RbAgNpBr6 (P-31c, #163)
functional: DFT-HSE06
theoretical band-gap energy: 2.4 eV

SrVO3 (Cmcm, #63)
functional: r2SCAN+U
μ_V: 0.74 μ_B

Au4TeSeS6 (P1, #1)
functional: LAK
median optical excitation energy: 4.104 eV

Mg3IrSn3 (P63/mmc)
functional: DFT-r2SCAN
absorption cross section per particle volume (C_abs/V) for a small sphere immersed in water, 400 to 700 nm: 14 μm²/μm³
absorption cross section per particle volume (C_abs/V) for a small sphere immersed in water, 700 to 1350 nm: 3.4 μm²/μm³